{"formula": "Sr₆MnN₅", "sg": "P6₃/mcm, hexagonal", "case": "at 300 K", "xc": "DFT (r2SCAN)", "phonon frequency below which 50% of the heat is carried [cm-1]": 46, "phonon frequency below which 90% of the heat is carried [cm-1]": 143}
{"formula": "CaLaAlO₄", "sg": "I4mm, tetragonal", "case": "at 600 K", "xc": "DFT (r2SCAN)", "phonon frequency below which 50% of the heat is carried [cm-1]": 92, "phonon frequency below which 90% of the heat is carried [cm-1]": 490}
{"formula": "zircon-type HoVO₄", "case": "at 300 K", "xc": "DFT (r2SCAN)", "phonon frequency below which 50% of the heat is carried [cm-1]": 66, "phonon frequency below which 90% of the heat is carried [cm-1]": 176}
{"formula": "Ba₃TeSe₂", "sg": "P-3m1, trigonal", "case": "at 600 K", "xc": "r2SCAN+rVV10", "phonon frequency below which 50% of the heat is carried [cm-1]": 49, "phonon frequency below which 90% of the heat is carried [cm-1]": 86}
{"formula": "CoSn(BO₃)₂", "sg": "R-3, rhombohedral", "case": "at 600 K", "xc": "r2SCAN+U", "phonon frequency below which 50% of the heat is carried [cm-1]": 94, "phonon frequency below which 90% of the heat is carried [cm-1]": 233}
{"formula": "YCrTiO₅", "sg": "Pbam, orthorhombic", "case": "at 300 K", "xc": "r2SCAN+U", "phonon frequency below which 50% of the heat is carried [cm-1]": 74, "phonon frequency below which 90% of the heat is carried [cm-1]": 273}
{"formula": "FeSc(AsO₄)₂", "sg": "I-4m2, tetragonal", "case": "at 300 K", "xc": "r2SCAN+U", "phonon frequency below which 50% of the heat is carried [cm-1]": 93, "phonon frequency below which 90% of the heat is carried [cm-1]": 295}
{"formula": "HgAs₂O₆", "sg": "P-31m, trigonal", "case": "at 300 K", "xc": "DFT (r2SCAN)", "phonon frequency below which 50% of the heat is carried [cm-1]": 122, "phonon frequency below which 90% of the heat is carried [cm-1]": 378}
{"formula": "PtSeS", "sg": "P3m1, trigonal", "case": "at 300 K", "xc": "r2SCAN+rVV10", "phonon frequency below which 50% of the heat is carried [cm-1]": 76, "phonon frequency below which 90% of the heat is carried [cm-1]": 121}
{"formula": "Nd₂Co(SO₄)₂(TeO₃)₂", "sg": "P-1, triclinic", "case": "at 300 K", "xc": "r2SCAN+U", "phonon frequency below which 50% of the heat is carried [cm-1]": 43}
{"formula": "Ba₂HfTiO₆", "sg": "P4mm, tetragonal", "case": "at 300 K", "xc": "DFT (r2SCAN)", "phonon frequency below which 50% of the heat is carried [cm-1]": 74, "phonon frequency below which 90% of the heat is carried [cm-1]": 279}
{"formula": "BaSrGeO₄", "sg": "P2₁2₁2₁, orthorhombic", "case": "at 300 K", "xc": "DFT (r2SCAN)", "phonon frequency below which 50% of the heat is carried [cm-1]": 46, "phonon frequency below which 90% of the heat is carried [cm-1]": 210}
{"formula": "ordered Sr₀.₂Ca₀.₈S", "sg": "C2/m, monoclinic", "case": "at 300 K", "xc": "DFT (r2SCAN)", "phonon frequency below which 50% of the heat is carried [cm-1]": 81, "phonon frequency below which 90% of the heat is carried [cm-1]": 183}
{"formula": "SrDy₂S₄", "sg": "Pnma, orthorhombic", "case": "at 600 K", "xc": "DFT (r2SCAN)", "phonon frequency below which 50% of the heat is carried [cm-1]": 41, "phonon frequency below which 90% of the heat is carried [cm-1]": 104}
{"formula": "Ca2Nb2O7", "sg": "P21", "case": "at 300 K", "xc": "DFT (r2SCAN)", "phonon frequency below which 50% of the heat is carried [cm-1]": 58, "phonon frequency below which 90% of the heat is carried [cm-1]": 206}
{"formula": "TiTa3O6", "sg": "R-3", "case": "at 300 K", "xc": "r2SCAN+U", "phonon frequency below which 50% of the heat is carried [cm-1]": 50, "phonon frequency below which 90% of the heat is carried [cm-1]": 98}